rhombohedral ScIn3GaN5 in R3m by r2SCAN (remark: doubtful) -> lattice thermal conductivity along the c axis at 300 K 23.05 W/(m K)